DFT results

r2SCAN+rVV10 predicts that RuC₄O₄F₆ (space group P-1) has a formation energy relative to the convex hull of 134 meV per atom, an E_coh per atom of 5.05 eV atom⁻¹ and a mass density of 2.98 g/cm³.

r2SCAN+U+rVV10 gives KTlFeCl₅ (space group C2/c) a formation energy relative to the convex hull of 65 meV per atom, a mass density of 3.39 g/cm³ and a formation enthalpy with spin-orbit coupling of -1.332 eV atom⁻¹.

r2SCAN+rVV10 gives CsTlUTe₃ (space group P2₁/m) a formation energy relative to the convex hull of 34 meV per atom, an E_coh per atom of 3.71 eV atom⁻¹, a mass density of 6.63 g/cm³ and a formation enthalpy with spin-orbit coupling of -0.932 eV atom⁻¹.

r2SCAN+rVV10 gives CsTlTe (space group C2/m) a formation energy relative to the convex hull of 52 meV per atom, an E_coh per atom of 2.68 eV atom⁻¹, a mass density of 5.57 g/cm³ and a formation enthalpy with spin-orbit coupling of -0.783 eV atom⁻¹.

r2SCAN+rVV10 predicts that InIBr (space group C2) has a formation energy relative to the convex hull of 48 meV per atom, an E_coh per atom of 2.57 eV atom⁻¹, a mass density of 4.47 g/cm³ and a formation enthalpy with spin-orbit coupling of -0.705 eV atom⁻¹.

r2SCAN predicts that barium aluminosilicate (space group P-3) has a formation energy relative to the convex hull of 0.0 meV per atom, an E_coh per atom of 6.45 eV atom⁻¹ and a mass density of 3.28 g/cm³. In the lab, BaAl2Si2O8 (hexagonal celsian) shows a density of 3.303 g/cm³ (synthetic, 96 mol% celsian).

r2SCAN+U predicts that MgMnV(PO₄)₂F₂ (space group P-1) has a formation energy relative to the convex hull of 50 meV per atom and a mass density of 3.34 g/cm³.

r2SCAN+rVV10 predicts that Tl2YNpCl8 (space group P2/m) has a formation energy relative to the convex hull of 115 meV per atom, an E_coh per atom of 4.11 eV atom⁻¹ and a mass density of 4.40 g/cm³.